* Tl2Cu2SnTe4 (Fmm2): r2SCAN+rVV10 unit cell volume (Z = 4) 1015 Å³
* In2(CN2)3 (R-3c): DFT-HSE06 unit cell volume (hexagonal axes) 934.6 Å³, number of formula units Z 6, volume per atom 14.16 Å³
* orthorhombic CaF2: DFT-PBE unit cell volume (Z = 4) 155.0 Å³
* TaTe (P-6m2): DFT-PBEsol unit cell volume (2 atoms) 41.71 Å³
* Rh4Pd (Immm): PET-OMat-S (machine-learned potential) unit cell volume 142.7 Å³, number of atoms in the cell 10
* NiSnSe (P2_13): MACE-MPA-0 (machine-learned potential) unit cell volume (Z = 4) 226.9 Å³
* HfNbCrN3 (P3m1): SevenNet-l3i5 (machine-learned potential) unit cell volume (Z = 1) 62.85 Å³, volume per atom 10.47 Å³
* Rh2PtIn (P4/mmm): PET-OMat-S (machine-learned potential) unit cell volume (Z = 1) 63.45 Å³
* PdWTe4 (P-3m1): DFT (LDA) unit cell volume 149.9 Å³, number of atoms in the cell 6, volume per atom 24.99 Å³
* Co4Cu3Al7 (P3m1): DFT-PBE unit cell volume 184.9 Å³, number of formula units Z 1
* Mg2Zn5S4Se3 (R3m): DFT-HSE06 unit cell volume (hexagonal axes, 42 atoms) 928.1 Å³
* Pd5InP (P4/mmm): DFT-r2SCAN unit cell volume (Z = 1) 108.5 Å³, volume per atom 15.50 Å³
* PtS (P4_2/mmc): DFT-PBEsol unit cell volume (Z = 2) 73.27 Å³
* Ba4FeCuO6 (C2/m): DFT-r2SCAN unit cell volume 420.9 Å³, number of formula units Z 2
* SnRuGe (F-43m): DFT-r2SCAN unit cell volume (Z = 4) 230.2 Å³
* Rh4CuAl5 (P4/mmm): DFT-r2SCAN unit cell volume (10 atoms) 131.5 Å³, volume per atom 13.15 Å³
* Nb7MoC8 (Fm-3m): DFT-r2SCAN unit cell volume (Z = 4) 713.0 Å³
* L12 AgAu3 (Pm-3m): DFT-PBE unit cell volume (Z = 1) 71.30 Å³
* Ta2VCo (Fm-3m): DFT-r2SCAN unit cell volume (Z = 4) 239.2 Å³
* RbNa2LiBe2F8 (P-3m1): DFT-r2SCAN unit cell volume 162.7 Å³, number of formula units Z 1, volume per atom 11.62 Å³
* LiAuHg4In2S8 (Pm): MACE-MPA-0 (machine-learned potential) unit cell volume 415.9 Å³, number of formula units Z 1, volume per atom 25.99 Å³
* Ge2Bi2S2Te3 (R3m): rVV10 unit cell volume (hexagonal axes, 27 atoms) 809.7 Å³, volume per atom 29.99 Å³
* AlB2-type HfB2 (P6/mmm): optB88-vdW unit cell volume 29.80 Å³, number of atoms in the cell 3, volume per atom 9.934 Å³
* Mn2Fe (I4/mmm): DFT-r2SCAN unit cell volume (6 atoms) 81.24 Å³, volume per atom 13.54 Å³
* TiSi3O8 (Cmmm): DFT-PBEsol unit cell volume (Z = 2) 205.4 Å³
* La3AgAu (Cmcm): DFT-r2SCAN unit cell volume (20 atoms) 593.8 Å³, volume per atom 29.69 Å³
* Ta2ZrTiSi4 (Pm): PET-OMAD-S (machine-learned potential) unit cell volume (8 atoms) 123.0 Å³
* CrFe2CoNi8 (P4/mmm): MEAM (force field) unit cell volume 134.4 Å³, number of atoms in the cell 12
* NiRhTe (F-43m): SevenNet-l3i5 (machine-learned potential) unit cell volume 214.9 Å³, number of formula units Z 4, volume per atom 17.91 Å³
* MgFeGa (Pbcm): DFT-r2SCAN unit cell volume (24 atoms) 367.4 Å³
* HfSc2Ru4In (C2/m): DFT-PBEsol unit cell volume (Z = 2) 257.2 Å³
* LuSeI (Pmmn): DFT-HSE06 unit cell volume (6 atoms) 230.3 Å³